[r²SCAN] SnVGe2 (Pmc21, #26): volume of the unit cell (8 atoms) = 163.0 Å³
[r²SCAN] LiSi2N3 (Cmc21): volume of the unit cell (Z = 4) = 232.1 Å³
[GGA-PBE] MgDy4Ni (F-43m, #216): volume of the unit cell = 2504 Å³, number of atoms in the cell = 96
[r²SCAN] ordered Sn0.25Ge0.75O2 (Cmmm, #65): volume of the unit cell (24 atoms) = 239.5 Å³
[GGA-PBE] LaPbP (P-6m2, #187): volume of the unit cell (Z = 1) = 82.62 Å³, volume per atom = 27.54 Å³
[r²SCAN] HoMg (Pm-3m, #221): volume of the unit cell = 53.84 Å³, number of atoms in the cell = 2
[GGA-PBEsol] Pd3Sb (Pm-3m): volume of the unit cell = 63.47 Å³, number of formula units Z = 1, volume per atom = 15.87 Å³
[GGA-PBEsol] ScIn2AlO6 (R3, #146): volume of the unit cell (hexagonal axes) = 339.4 Å³, number of formula units Z = 3
[MACE-MPA-0 (machine-learned potential)] Ba2LaSbO6 (Fm-3m): volume of the unit cell = 667.7 Å³, number of atoms in the cell = 40
[r²SCAN] NaRhSe2 (R3m, #160): volume of the unit cell (hexagonal axes, 12 atoms) = 247.6 Å³
[GGA-PBEsol] SrZnSbF (P4/nmm, #129): volume of the unit cell (8 atoms) = 168.5 Å³
[r2SCAN+rVV10] Cs2HgCdF6 (Fm-3m, #225): volume of the unit cell = 730.4 Å³, number of formula units Z = 4